{"compound": "Fe2PrSi2", "space_group": "I4/mmm", "method": "r2SCAN", "bare intraband plasma frequency ħω_p [eV]": 3.83, "minimum unscreened plasma energy over polarizations [eV]": 3.50, "lowest plasmon energy ħω_pl [eV]": 15.78, "total solar absorptance of an opaque surface [%]": 49, "luminous transmittance T_lum for a 10 nm thin film [%]": 33, "width of the energy range where the principal components of Re ε differ in sign [eV]": 0.00}
{"compound": "SnPtU", "space_group": "F-43m", "method": "r2SCAN", "bare intraband plasma frequency ħω_p [eV]": 0.69, "lowest plasmon energy ħω_pl [eV]": 14.55, "total solar absorptance of an opaque surface [%]": 56, "luminous transmittance T_lum for a 10 nm thin film [%]": 31, "average interband dielectric loss factor ε″ over the 800–2500 nm band": 17}
{"compound": "Ag2Sr3As4", "space_group": "C2/m", "method": "r2SCAN+rVV10", "bare intraband plasma frequency ħω_p [eV]": 1.74, "minimum unscreened plasma energy over polarizations [eV]": 0.52, "lowest plasmon energy ħω_pl [eV]": 12.98, "total solar absorptance of an opaque surface [%]": 57, "luminous transmittance T_lum for a 10 nm thin film [%]": 38, "width of the energy range where the principal components of Re ε differ in sign [eV]": 0.27}
{"compound": "Al3Au2Mg2", "space_group": "C2/m", "method": "r2SCAN", "bare intraband plasma frequency ħω_p [eV]": 6.10, "minimum unscreened plasma energy over polarizations [eV]": 5.22, "lowest plasmon energy ħω_pl [eV]": 15.30, "Q_LSP (−ε′/ε″) at 633 nm": 0.40, "total solar absorptance of an opaque surface [%]": 32, "luminous transmittance T_lum for a 10 nm thin film [%]": 19}
{"compound": "Al4Au3CuSr2", "space_group": "P-4m2", "method": "r2SCAN", "bare intraband plasma frequency ħω_p [eV]": 4.85, "minimum unscreened plasma energy over polarizations [eV]": 3.50, "lowest plasmon energy ħω_pl [eV]": 10.56, "Q_LSP (−ε′/ε″) at 633 nm": 0.69, "total solar absorptance of an opaque surface [%]": 30, "luminous transmittance T_lum for a 10 nm thin film [%]": 29}
{"compound": "GaScGe", "space_group": "Cmmm", "method": "r2SCAN", "bare intraband plasma frequency ħω_p [eV]": 5.50, "minimum unscreened plasma energy over polarizations [eV]": 5.08, "lowest plasmon energy ħω_pl [eV]": 15.66, "Q_LSP (−ε′/ε″) at 633 nm": 0.30, "total solar absorptance of an opaque surface [%]": 34, "luminous transmittance T_lum for a 10 nm thin film [%]": 21}
{"compound": "Ca8Mg2Ir", "space_group": "C2/m", "method": "r2SCAN", "bare intraband plasma frequency ħω_p [eV]": 2.88, "minimum unscreened plasma energy over polarizations [eV]": 2.67, "lowest plasmon energy ħω_pl [eV]": 9.38, "Q_LSP (−ε′/ε″) at 633 nm": 0.95, "total solar absorptance of an opaque surface [%]": 33, "luminous transmittance T_lum for a 10 nm thin film [%]": 51}
{"compound": "Ga4Ir5La2", "space_group": "Fmmm", "method": "r2SCAN", "bare intraband plasma frequency ħω_p [eV]": 3.41, "minimum unscreened plasma energy over polarizations [eV]": 2.02, "lowest plasmon energy ħω_pl [eV]": 12.85, "Q_LSP (−ε′/ε″) at 633 nm": 0.01, "total solar absorptance of an opaque surface [%]": 42, "luminous transmittance T_lum for a 10 nm thin film [%]": 30}
{"compound": "PtNi3Y4", "space_group": "Pmm2", "method": "r2SCAN", "bare intraband plasma frequency ħω_p [eV]": 4.04, "minimum unscreened plasma energy over polarizations [eV]": 2.62, "lowest plasmon energy ħω_pl [eV]": 12.98, "Q_LSP (−ε′/ε″) at 633 nm": 0.21, "total solar absorptance of an opaque surface [%]": 40, "luminous transmittance T_lum for a 10 nm thin film [%]": 25}
{"compound": "GaTa4Ge", "space_group": "P4/mcc", "method": "r2SCAN", "bare intraband plasma frequency ħω_p [eV]": 3.51, "minimum unscreened plasma energy over polarizations [eV]": 2.35, "lowest plasmon energy ħω_pl [eV]": 20.24, "total solar absorptance of an opaque surface [%]": 46, "luminous transmittance T_lum for a 10 nm thin film [%]": 20, "width of the energy range where the principal components of Re ε differ in sign [eV]": 0.00}
{"compound": "Y3Mg3PtCuAg", "space_group": "P-6", "method": "r2SCAN", "bare intraband plasma frequency ħω_p [eV]": 3.86, "minimum unscreened plasma energy over polarizations [eV]": 3.32, "lowest plasmon energy ħω_pl [eV]": 11.93, "Q_LSP (−ε′/ε″) at 633 nm": 0.57, "total solar absorptance of an opaque surface [%]": 35, "luminous transmittance T_lum for a 10 nm thin film [%]": 30}
{"compound": "ScHf3Zr2", "space_group": "P-62m", "method": "r2SCAN", "bare intraband plasma frequency ħω_p [eV]": 3.22, "minimum unscreened plasma energy over polarizations [eV]": 2.94, "lowest plasmon energy ħω_pl [eV]": 7.93, "Q_LSP (−ε′/ε″) at 633 nm": 0.00, "total solar absorptance of an opaque surface [%]": 41, "luminous transmittance T_lum for a 10 nm thin film [%]": 18}
{"compound": "AgZr2C", "space_group": "R-3m", "method": "r2SCAN", "bare intraband plasma frequency ħω_p [eV]": 3.33, "minimum unscreened plasma energy over polarizations [eV]": 2.30, "lowest plasmon energy ħω_pl [eV]": 13.75, "Q_LSP (−ε′/ε″) at 633 nm": 0.25, "total solar absorptance of an opaque surface [%]": 47, "luminous transmittance T_lum for a 10 nm thin film [%]": 47}
{"compound": "Au4MgSc3", "space_group": "R-3m", "method": "r2SCAN", "bare intraband plasma frequency ħω_p [eV]": 4.80, "minimum unscreened plasma energy over polarizations [eV]": 4.31, "lowest plasmon energy ħω_pl [eV]": 11.91, "Q_LSP (−ε′/ε″) at 633 nm": 0.87, "total solar absorptance of an opaque surface [%]": 35, "luminous transmittance T_lum for a 10 nm thin film [%]": 52}
{"compound": "Zr3SnN2", "space_group": "P63/mmc", "method": "r2SCAN", "bare intraband plasma frequency ħω_p [eV]": 3.61, "minimum unscreened plasma energy over polarizations [eV]": 3.26, "lowest plasmon energy ħω_pl [eV]": 14.84, "Q_LSP (−ε′/ε″) at 633 nm": 0.23, "total solar absorptance of an opaque surface [%]": 39, "luminous transmittance T_lum for a 10 nm thin film [%]": 18}
{"compound": "BaMgAgAl2", "space_group": "Imm2", "method": "r2SCAN", "bare intraband plasma frequency ħω_p [eV]": 4.29, "minimum unscreened plasma energy over polarizations [eV]": 4.06, "lowest plasmon energy ħω_pl [eV]": 10.54, "Q_LSP (−ε′/ε″) at 633 nm": 0.06, "total solar absorptance of an opaque surface [%]": 40, "luminous transmittance T_lum for a 10 nm thin film [%]": 24}
{"compound": "SrAgZn2Ge", "space_group": "Imm2", "method": "r2SCAN", "bare intraband plasma frequency ħω_p [eV]": 5.28, "minimum unscreened plasma energy over polarizations [eV]": 4.63, "lowest plasmon energy ħω_pl [eV]": 11.88, "total solar absorptance of an opaque surface [%]": 43, "luminous transmittance T_lum for a 10 nm thin film [%]": 30, "width of the energy range where the principal components of Re ε differ in sign [eV]": 0.00}
{"compound": "full-Heusler AlCrRu2", "space_group": "Fm-3m", "method": "r2SCAN", "bare intraband plasma frequency ħω_p [eV]": 2.59, "lowest plasmon energy ħω_pl [eV]": 20.11, "total solar absorptance of an opaque surface [%]": 40, "luminous transmittance T_lum for a 10 nm thin film [%]": 10, "average interband dielectric loss factor ε″ over the 800–2500 nm band": 23}
{"compound": "Al2Ti5N3", "space_group": "R-3m", "method": "r2SCAN", "bare intraband plasma frequency ħω_p [eV]": 2.93, "minimum unscreened plasma energy over polarizations [eV]": 2.28, "lowest plasmon energy ħω_pl [eV]": 15.99, "Q_LSP (−ε′/ε″) at 633 nm": 0.02, "total solar absorptance of an opaque surface [%]": 44, "luminous transmittance T_lum for a 10 nm thin film [%]": 23}
{"compound": "PtCaAs", "space_group": "P-6m2", "method": "r2SCAN", "bare intraband plasma frequency ħω_p [eV]": 4.94, "minimum unscreened plasma energy over polarizations [eV]": 1.12, "lowest plasmon energy ħω_pl [eV]": 13.87, "Q_LSP (−ε′/ε″) at 633 nm": 0.62, "total solar absorptance of an opaque surface [%]": 48}
{"compound": "NbCrN", "space_group": "P4/nmm", "method": "r2SCAN", "bare intraband plasma frequency ħω_p [eV]": 4.79, "minimum unscreened plasma energy over polarizations [eV]": 0.83, "lowest plasmon energy ħω_pl [eV]": 17.41, "total solar absorptance of an opaque surface [%]": 45, "luminous transmittance T_lum for a 10 nm thin film [%]": 20, "width of the energy range where the principal components of Re ε differ in sign [eV]": 0.19}
{"compound": "BaPd2Zn2", "space_group": "I4/mmm", "method": "r2SCAN", "bare intraband plasma frequency ħω_p [eV]": 4.10, "minimum unscreened plasma energy over polarizations [eV]": 3.12, "lowest plasmon energy ħω_pl [eV]": 20.63, "Q_LSP (−ε′/ε″) at 633 nm": 0.37, "total solar absorptance of an opaque surface [%]": 36, "luminous transmittance T_lum for a 10 nm thin film [%]": 35}
{"compound": "InCa3", "space_group": "P6_3/mmc", "method": "r2SCAN", "bare intraband plasma frequency ħω_p [eV]": 1.83, "minimum unscreened plasma energy over polarizations [eV]": 1.76, "lowest plasmon energy ħω_pl [eV]": 10.07, "Q_LSP (−ε′/ε″) at 633 nm": 1.1, "total solar absorptance of an opaque surface [%]": 42, "luminous transmittance T_lum for a 10 nm thin film [%]": 49}
{"compound": "La2Rh2AsPO2", "space_group": "P4mm", "method": "r2SCAN", "bare intraband plasma frequency ħω_p [eV]": 3.19, "minimum unscreened plasma energy over polarizations [eV]": 0.25, "lowest plasmon energy ħω_pl [eV]": 14.54, "total solar absorptance of an opaque surface [%]": 62, "luminous transmittance T_lum for a 10 nm thin film [%]": 38, "width of the energy range where the principal components of Re ε differ in sign [eV]": 0.44}
{"compound": "Ru3TiSc2", "space_group": "P4/mmm", "method": "r2SCAN", "bare intraband plasma frequency ħω_p [eV]": 6.33, "minimum unscreened plasma energy over polarizations [eV]": 6.10, "lowest plasmon energy ħω_pl [eV]": 11.15, "total solar absorptance of an opaque surface [%]": 42, "luminous transmittance T_lum for a 10 nm thin film [%]": 21, "width of the energy range where the principal components of Re ε differ in sign [eV]": 0.00}
{"compound": "Pd5YCaGe2", "space_group": "P4/mmm", "method": "r2SCAN", "bare intraband plasma frequency ħω_p [eV]": 4.37, "lowest plasmon energy ħω_pl [eV]": 11.63, "Q_LSP (−ε′/ε″) at 633 nm": 0.69, "total solar absorptance of an opaque surface [%]": 38, "luminous transmittance T_lum for a 10 nm thin film [%]": 34, "width of the energy range where the principal components of Re ε differ in sign [eV]": 0.00}
{"compound": "CuPd2Mg6", "space_group": "P-3m1", "method": "r2SCAN", "bare intraband plasma frequency ħω_p [eV]": 7.10, "minimum unscreened plasma energy over polarizations [eV]": 6.62, "lowest plasmon energy ħω_pl [eV]": 12.17, "Q_LSP (−ε′/ε″) at 633 nm": 0.59, "total solar absorptance of an opaque surface [%]": 24, "luminous transmittance T_lum for a 10 nm thin film [%]": 28}
{"compound": "Sn6Nb6Sr", "space_group": "P6/mmm", "method": "r2SCAN", "bare intraband plasma frequency ħω_p [eV]": 2.67, "minimum unscreened plasma energy over polarizations [eV]": 1.85, "lowest plasmon energy ħω_pl [eV]": 16.62, "total solar absorptance of an opaque surface [%]": 46, "luminous transmittance T_lum for a 10 nm thin film [%]": 27, "width of the energy range where the principal components of Re ε differ in sign [eV]": 0.00}
{"compound": "CuNiSrSi", "space_group": "P-3m1", "method": "r2SCAN", "bare intraband plasma frequency ħω_p [eV]": 4.81, "minimum unscreened plasma energy over polarizations [eV]": 1.43, "lowest plasmon energy ħω_pl [eV]": 12.41, "Q_LSP (−ε′/ε″) at 633 nm": 0.29, "total solar absorptance of an opaque surface [%]": 42, "luminous transmittance T_lum for a 10 nm thin film [%]": 40}
{"compound": "Rh6SrAs4", "space_group": "P-6m2", "method": "r2SCAN", "bare intraband plasma frequency ħω_p [eV]": 3.02, "total solar absorptance of an opaque surface [%]": 47, "luminous transmittance T_lum for a 10 nm thin film [%]": 20, "average interband dielectric loss factor ε″ over the 800–2500 nm band": 26}
{"compound": "GaZnIrNi", "space_group": "F-43m", "method": "r2SCAN", "bare intraband plasma frequency ħω_p [eV]": 5.91, "lowest plasmon energy ħω_pl [eV]": 19.36, "Q_LSP (−ε′/ε″) at 633 nm": 0.13, "total solar absorptance of an opaque surface [%]": 39, "luminous transmittance T_lum for a 10 nm thin film [%]": 28, "average interband dielectric loss factor ε″ over the 800–2500 nm band": 25}
{"compound": "Mg4Al5", "space_group": "P63/mmc", "method": "r2SCAN", "bare intraband plasma frequency ħω_p [eV]": 5.54, "minimum unscreened plasma energy over polarizations [eV]": 4.42, "lowest plasmon energy ħω_pl [eV]": 13.08, "Q_LSP (−ε′/ε″) at 633 nm": 0.97, "total solar absorptance of an opaque surface [%]": 22, "luminous transmittance T_lum for a 10 nm thin film [%]": 14}